formula  theory  remark  result
Fm-3m TiN(100) on top of Pnma Nd2S3(101)  r2SCAN+rVV10  this method failed a lab check: work of separation  work of interfacial separation 0.597 J m⁻²
Fd-3m NdMg2(111) on top of Fm-3m MgS(100)  r2SCAN+rVV10  this method failed a lab check: work of separation  work of interfacial separation 0.779 J m⁻²
R-3m NaInS2(10-14) on top of Fm-3m MgSe(100)  r2SCAN+rVV10  -  work of interfacial separation 0.956 J m⁻²; minimum distance across the interface d_min 2.58 Å; interfacial dipole -0.494 eV
F-43m ZnTe(110) on top of P-4m2 InGaSb2(112) [zincblende (110)]  r2SCAN+rVV10  -  work of interfacial separation 0.984 J m⁻²; minimum distance across the interface d_min 2.61 Å; interfacial dipole 0.129 eV
Fm-3m TaN(100) on I-42d AgInTe2(110), fit 2  r2SCAN+rVV10  this method failed a lab check: work of separation  work of interfacial separation 1.11 J m⁻²
Pnma YAlO3(100) on top of P2/c ScTaO4(110)  r2SCAN+rVV10  -  work of interfacial separation 2.20 J m⁻²; minimum distance across the interface d_min 1.86 Å; interfacial dipole -0.223 eV
Fm-3m Rh(111) on P3121 AlPO4(0001)  r2SCAN+rVV10  this method failed a lab check: work of separation  work of interfacial separation 1.27 J m⁻²
Im-3m Cr(100) on top of Cmcm TaB(010)  r2SCAN+rVV10  -  work of interfacial separation 4.05 J m⁻²; minimum distance across the interface d_min 2.04 Å; junction contact potential -1.07 eV
Pnma Cr3C(001) on top of Fm-3m CaO(100)  r2SCAN+rVV10  this method failed a lab check: work of separation  work of interfacial separation 1.27 J m⁻²
F-43m GaP(110) on Pmc21 InGaN2(100) [wurtzite (11-20)]  r2SCAN+rVV10  -  work of interfacial separation 1.30 J m⁻²; minimum distance across the interface d_min 1.73 Å; interfacial dipole 0.518 eV
Fdd2 Sr3As4(110) on top of Fm-3m SrO(100)  r2SCAN+rVV10  -  work of interfacial separation 0.43 J m⁻²; minimum distance across the interface d_min 2.29 Å; interfacial dipole 1.21 eV
F-43m SiC(110) on Cc Ga2Se3(010)  r2SCAN+rVV10  -  work of interfacial separation 1.26 J m⁻²; minimum distance across the interface d_min 1.98 Å; interfacial dipole 0.77 eV
R-3m NaYS2(10-14) on Pbam PbZrO3(100)  r2SCAN+rVV10  -  work of interfacial separation 0.73 J m⁻²; minimum distance across the interface d_min 2.15 Å; interfacial dipole -0.16 eV
Fddd TiSi2(111) on top of Fm-3m Na2Te(111)  r2SCAN+rVV10  this method failed a lab check: work of separation  work of interfacial separation 0.470 J m⁻²
P63/m Si3N4(10-10) on top of F-43m BAs(110)  r2SCAN+rVV10  -  work of interfacial separation 1.49 J m⁻²; minimum distance across the interface d_min 1.42 Å; interfacial dipole 0.14 eV
Fm-3m TiC(100) on top of P4/nmm BaZrN2(001)  r2SCAN+rVV10  this method failed a lab check: work of separation  work of interfacial separation 1.08 J m⁻²
Pmc21 AlInN2(010) [wurtzite (10-10)] on top of I4/mmm CaO2(001)  r2SCAN+rVV10  -  work of interfacial separation 1.00 J m⁻²; minimum distance across the interface d_min 2.36 Å; interfacial dipole 0.95 eV
Fm-3m KBr(110) on top of F-43m SiGe(110)  r2SCAN+rVV10  -  work of interfacial separation 0.369 J m⁻²; minimum distance across the interface d_min 2.45 Å; interfacial dipole -2.82 eV
Zr(0001) on CoSi(001) (FeSi structure)  r2SCAN+rVV10  this method failed its lab check  work of separation (WoS) 4.11 J m⁻²; work of adhesion (lesser of the work of separation and twice the metal surface energy) 3.90 J m⁻²; equilibrium contact angle 0 deg
I4/mmm Mn2Au(001) on top of Cmcm TiSi2(010)  r2SCAN+rVV10  -  work of interfacial separation 2.90 J m⁻²; minimum distance across the interface d_min 2.38 Å; junction contact potential -0.39 eV
Fm-3m TaN(100) on top of P63/mmc Zr2N2S(0001)  r2SCAN+rVV10  this method failed a lab check: work of separation  work of interfacial separation 2.36 J m⁻²
Au(111) in contact with KCl(001)  r2SCAN+rVV10  this method failed a lab check: a work of adhesion's change between two substrates  work of separation (WoS) 0.39 J m⁻²; work of adhesion (lesser of the work of separation and twice the metal surface energy) 0.39 J m⁻²; equilibrium contact angle 133 deg
R3m GeTe(11-20) on top of P63/mmc Na3As(0001)  r2SCAN+rVV10  -  work of interfacial separation 0.96 J m⁻²; minimum distance across the interface d_min 2.36 Å; interfacial dipole 2.25 eV
F-43m BeTe(110) on top of F-43m ZnS(110)  r2SCAN+rVV10  -  work of separation (WoS) 1.36 J m⁻²; closest atomic contact across the interface 2.08 Å; interfacial dipole 0.14 eV